## Rb5Ce2F12 (C2/m)
r2SCAN+U results
unit cell volume: 769.1 Å³
number of formula units Z: 2